First-principles data

Cu3VTe2Se2 (space group Cmm2) | r²SCAN | vibrational entropy S$_{vib}$ at T = 50 K: 39.2 J/(mol K) | vibrational entropy S$_{vib}$ at T = 100 K: 108.0 J/(mol K) | vibrational entropy S$_{vib}$ at T = 200 K: 216.0 J/(mol K) | vibrational entropy S$_{vib}$ at T = 298 K: 288.8 J/(mol K) | vibrational entropy S$_{vib}$ at T = 600 K: 424.0 J/(mol K) | vibrational entropy S$_{vib}$ at T = 1000 K: 524.8 J/(mol K)
tetragonal ErCu2Ge2 (space group I4/mmm) | r²SCAN | vibrational entropy S$_{vib}$ at T = 50 K: 21.5 J/(mol K) | vibrational entropy S$_{vib}$ at T = 100 K: 66.0 J/(mol K) | vibrational entropy S$_{vib}$ at T = 200 K: 135.5 J/(mol K) | vibrational entropy S$_{vib}$ at T = 298 K: 181.5 J/(mol K) | vibrational entropy S$_{vib}$ at T = 600 K: 266.0 J/(mol K) | vibrational entropy S$_{vib}$ at T = 1000 K: 329.5 J/(mol K)
SrMnP2O7 (space group P21/c) | r2SCAN+U | vibrational entropy S$_{vib}$ at T = 50 K: 14 J/(mol K) | vibrational entropy S$_{vib}$ at T = 100 K: 55 J/(mol K) | vibrational entropy S$_{vib}$ at T = 200 K: 135 J/(mol K) | vibrational entropy S$_{vib}$ at T = 298 K: 201 J/(mol K) | vibrational entropy S$_{vib}$ at T = 600 K: 350 J/(mol K) | vibrational entropy S$_{vib}$ at T = 1000 K: 477 J/(mol K)
grumiplucite (Bi$_{2}$HgS$_{4}$) | r2SCAN+rVV10 | vibrational entropy S$_{vib}$ at T = 50 K: 51.8 J/(mol K) | vibrational entropy S$_{vib}$ at T = 100 K: 114.8 J/(mol K) | vibrational entropy S$_{vib}$ at T = 200 K: 209.3 J/(mol K) | vibrational entropy S$_{vib}$ at T = 298 K: 273.0 J/(mol K) | vibrational entropy S$_{vib}$ at T = 600 K: 390.6 J/(mol K) | vibrational entropy S$_{vib}$ at T = 1000 K: 478.8 J/(mol K)
BaMn2(PO4)2 (space group R-3) | r2SCAN+U | vibrational entropy S$_{vib}$ at T = 50 K: 21 J/(mol K) | vibrational entropy S$_{vib}$ at T = 100 K: 70 J/(mol K) | vibrational entropy S$_{vib}$ at T = 200 K: 170 J/(mol K) | vibrational entropy S$_{vib}$ at T = 298 K: 251 J/(mol K) | vibrational entropy S$_{vib}$ at T = 600 K: 433 J/(mol K) | vibrational entropy S$_{vib}$ at T = 1000 K: 585 J/(mol K)
C$_{8}$H$_{18}$Cl$_{4}$Si$_{2}$ (space group P-1) | r2SCAN+rVV10 | vibrational entropy S$_{vib}$ at T = 50 K: 64 J/(mol K) | vibrational entropy S$_{vib}$ at T = 100 K: 150 J/(mol K) | vibrational entropy S$_{vib}$ at T = 200 K: 301 J/(mol K) | vibrational entropy S$_{vib}$ at T = 298 K: 419 J/(mol K) | vibrational entropy S$_{vib}$ at T = 600 K: 704 J/(mol K) | vibrational entropy S$_{vib}$ at T = 1000 K: 986 J/(mol K)
Ba$_{3}$Fe$_{2}$SnO$_{9}$ (space group P-3m1) | r2SCAN+U | vibrational entropy S$_{vib}$ at T = 50 K: 24 J/(mol K) | vibrational entropy S$_{vib}$ at T = 100 K: 93 J/(mol K) | vibrational entropy S$_{vib}$ at T = 200 K: 242 J/(mol K) | vibrational entropy S$_{vib}$ at T = 298 K: 362 J/(mol K) | vibrational entropy S$_{vib}$ at T = 600 K: 602 J/(mol K) | vibrational entropy S$_{vib}$ at T = 1000 K: 788 J/(mol K)
AgCuPO4 (space group I-4) | r²SCAN | vibrational entropy S$_{vib}$ at T = 50 K: 18.2 J/(mol K) | vibrational entropy S$_{vib}$ at T = 100 K: 52.5 J/(mol K) | vibrational entropy S$_{vib}$ at T = 200 K: 109.9 J/(mol K) | vibrational entropy S$_{vib}$ at T = 298 K: 155.4 J/(mol K) | vibrational entropy S$_{vib}$ at T = 600 K: 254.8 J/(mol K) | vibrational entropy S$_{vib}$ at T = 1000 K: 338.1 J/(mol K)
ScVCo$_{2}$Sb$_{2}$ (space group Pmn2$_{1}$) | r²SCAN | vibrational entropy S$_{vib}$ at T = 50 K: 10.2 J/(mol K) | vibrational entropy S$_{vib}$ at T = 100 K: 45.0 J/(mol K) | vibrational entropy S$_{vib}$ at T = 200 K: 116.4 J/(mol K) | vibrational entropy S$_{vib}$ at T = 298 K: 169.2 J/(mol K) | vibrational entropy S$_{vib}$ at T = 600 K: 268.8 J/(mol K) | vibrational entropy S$_{vib}$ at T = 1000 K: 344.4 J/(mol K)
Hf$_{2}$N$_{2}$Se (space group P6$_{3}$/mmc) | r²SCAN | vibrational entropy S$_{vib}$ at T = 50 K: 9.0 J/(mol K) | vibrational entropy S$_{vib}$ at T = 100 K: 35.5 J/(mol K) | vibrational entropy S$_{vib}$ at T = 200 K: 83.0 J/(mol K) | vibrational entropy S$_{vib}$ at T = 298 K: 119.5 J/(mol K) | vibrational entropy S$_{vib}$ at T = 600 K: 196.0 J/(mol K) | vibrational entropy S$_{vib}$ at T = 1000 K: 257.5 J/(mol K)
VNiP (space group Pnma) | r²SCAN | vibrational entropy S$_{vib}$ at T = 50 K: 2.1 J/(mol K) | vibrational entropy S$_{vib}$ at T = 100 K: 14.1 J/(mol K) | vibrational entropy S$_{vib}$ at T = 200 K: 43.8 J/(mol K) | vibrational entropy S$_{vib}$ at T = 298 K: 68.1 J/(mol K) | vibrational entropy S$_{vib}$ at T = 600 K: 116.7 J/(mol K) | vibrational entropy S$_{vib}$ at T = 1000 K: 153.9 J/(mol K)
Mn$_{3}$PdO$_{8}$ (space group R-3m) | r2SCAN+U+rVV10 | vibrational entropy S$_{vib}$ at T = 100 K: 31 J/(mol K) | vibrational entropy S$_{vib}$ at T = 200 K: 96 J/(mol K) | vibrational entropy S$_{vib}$ at T = 298 K: 166 J/(mol K) | vibrational entropy S$_{vib}$ at T = 600 K: 336 J/(mol K) | vibrational entropy S$_{vib}$ at T = 1000 K: 479 J/(mol K)
Mg$_{2}$VO$_{3}$(PO$_{4}$) (space group Cm) | r²SCAN | vibrational entropy S$_{vib}$ at T = 50 K: 8 J/(mol K) | vibrational entropy S$_{vib}$ at T = 100 K: 37 J/(mol K) | vibrational entropy S$_{vib}$ at T = 200 K: 110 J/(mol K) | vibrational entropy S$_{vib}$ at T = 298 K: 176 J/(mol K) | vibrational entropy S$_{vib}$ at T = 600 K: 328 J/(mol K) | vibrational entropy S$_{vib}$ at T = 1000 K: 456 J/(mol K)
Mn(HSO$_{4}$)$_{2}$ (manganese(II) hydrogen sulfate) (space group P2$_{1}$/c) | r2SCAN+U | vibrational entropy S$_{vib}$ at T = 50 K: 25 J/(mol K) | vibrational entropy S$_{vib}$ at T = 100 K: 72 J/(mol K) | vibrational entropy S$_{vib}$ at T = 200 K: 153 J/(mol K) | vibrational entropy S$_{vib}$ at T = 298 K: 221 J/(mol K) | vibrational entropy S$_{vib}$ at T = 600 K: 378 J/(mol K) | vibrational entropy S$_{vib}$ at T = 1000 K: 519 J/(mol K) [observed: standard entropy 52.9 cal/(mol K) (298 K)]
inverse spinel magnesium gallate (MgGa2O4) (space group Imma) | r²SCAN | vibrational entropy S$_{vib}$ at T = 50 K: 2.8 J/(mol K) | vibrational entropy S$_{vib}$ at T = 100 K: 17.5 J/(mol K) | vibrational entropy S$_{vib}$ at T = 200 K: 62.3 J/(mol K) | vibrational entropy S$_{vib}$ at T = 298 K: 106.4 J/(mol K) | vibrational entropy S$_{vib}$ at T = 600 K: 208.6 J/(mol K) | vibrational entropy S$_{vib}$ at T = 1000 K: 293.3 J/(mol K)
La$_{2}$CuFeO$_{6}$ (space group R-3) | r2SCAN+U | vibrational entropy S$_{vib}$ at T = 50 K: 16 J/(mol K) | vibrational entropy S$_{vib}$ at T = 100 K: 58 J/(mol K) | vibrational entropy S$_{vib}$ at T = 200 K: 149 J/(mol K) | vibrational entropy S$_{vib}$ at T = 298 K: 224 J/(mol K) | vibrational entropy S$_{vib}$ at T = 600 K: 380 J/(mol K) | vibrational entropy S$_{vib}$ at T = 1000 K: 503 J/(mol K)
cubic Laves phase ZrMo$_{2}$ | r²SCAN | vibrational entropy S$_{vib}$ at T = 50 K: 6.0 J/(mol K) | vibrational entropy S$_{vib}$ at T = 100 K: 26.7 J/(mol K) | vibrational entropy S$_{vib}$ at T = 200 K: 65.7 J/(mol K) | vibrational entropy S$_{vib}$ at T = 298 K: 92.7 J/(mol K) | vibrational entropy S$_{vib}$ at T = 600 K: 143.4 J/(mol K) | vibrational entropy S$_{vib}$ at T = 1000 K: 181.2 J/(mol K)
SrGeO$_{3}$ (strontium germanate) (space group C2/c) | r²SCAN | vibrational entropy S$_{vib}$ at T = 50 K: 11.0 J/(mol K) | vibrational entropy S$_{vib}$ at T = 100 K: 34.0 J/(mol K) | vibrational entropy S$_{vib}$ at T = 200 K: 78.5 J/(mol K) | vibrational entropy S$_{vib}$ at T = 298 K: 113.5 J/(mol K) | vibrational entropy S$_{vib}$ at T = 600 K: 188.5 J/(mol K) | vibrational entropy S$_{vib}$ at T = 1000 K: 249.0 J/(mol K)
chalcopyrite CdSnSb$_{2}$ | r2SCAN+rVV10 | vibrational entropy S$_{vib}$ at T = 50 K: 36.8 J/(mol K) | vibrational entropy S$_{vib}$ at T = 100 K: 80.8 J/(mol K) | vibrational entropy S$_{vib}$ at T = 200 K: 140.8 J/(mol K) | vibrational entropy S$_{vib}$ at T = 298 K: 178.8 J/(mol K) | vibrational entropy S$_{vib}$ at T = 600 K: 247.6 J/(mol K) | vibrational entropy S$_{vib}$ at T = 1000 K: 298.4 J/(mol K)
SrCu$_{2}$(TeO$_{3}$)$_{2}$Cl$_{2}$ (space group P2$_{1}$) | r²SCAN | vibrational entropy S$_{vib}$ at T = 50 K: 38 J/(mol K) | vibrational entropy S$_{vib}$ at T = 100 K: 114 J/(mol K) | vibrational entropy S$_{vib}$ at T = 200 K: 247 J/(mol K) | vibrational entropy S$_{vib}$ at T = 298 K: 346 J/(mol K) | vibrational entropy S$_{vib}$ at T = 600 K: 547 J/(mol K) | vibrational entropy S$_{vib}$ at T = 1000 K: 707 J/(mol K)
C$_{6}$H$_{7}$NS (space group Pc) | r2SCAN+rVV10 | vibrational entropy S$_{vib}$ at T = 50 K: 18 J/(mol K) | vibrational entropy S$_{vib}$ at T = 100 K: 45 J/(mol K) | vibrational entropy S$_{vib}$ at T = 200 K: 94 J/(mol K) | vibrational entropy S$_{vib}$ at T = 298 K: 138 J/(mol K) | vibrational entropy S$_{vib}$ at T = 600 K: 261 J/(mol K) | vibrational entropy S$_{vib}$ at T = 1000 K: 392 J/(mol K)
InHf2(PO4)3 (space group R-3c) | r²SCAN | vibrational entropy S$_{vib}$ at T = 50 K: 50 J/(mol K) | vibrational entropy S$_{vib}$ at T = 100 K: 126 J/(mol K) | vibrational entropy S$_{vib}$ at T = 200 K: 259 J/(mol K) | vibrational entropy S$_{vib}$ at T = 298 K: 369 J/(mol K) | vibrational entropy S$_{vib}$ at T = 600 K: 614 J/(mol K) | vibrational entropy S$_{vib}$ at T = 1000 K: 823 J/(mol K)
MgZn$_{2}$WN$_{4}$ (space group I-42m) | r²SCAN | vibrational entropy S$_{vib}$ at T = 50 K: 9.6 J/(mol K) | vibrational entropy S$_{vib}$ at T = 100 K: 38.4 J/(mol K) | vibrational entropy S$_{vib}$ at T = 200 K: 99.2 J/(mol K) | vibrational entropy S$_{vib}$ at T = 298 K: 152.0 J/(mol K) | vibrational entropy S$_{vib}$ at T = 600 K: 268.8 J/(mol K) | vibrational entropy S$_{vib}$ at T = 1000 K: 364.8 J/(mol K)
BaY$_{2}$NiO$_{5}$ (space group Immm) | r2SCAN+U | vibrational entropy S$_{vib}$ at T = 50 K: 16.2 J/(mol K) | vibrational entropy S$_{vib}$ at T = 100 K: 58.5 J/(mol K) | vibrational entropy S$_{vib}$ at T = 200 K: 144.9 J/(mol K) | vibrational entropy S$_{vib}$ at T = 298 K: 214.2 J/(mol K) | vibrational entropy S$_{vib}$ at T = 600 K: 355.5 J/(mol K) | vibrational entropy S$_{vib}$ at T = 1000 K: 467.1 J/(mol K)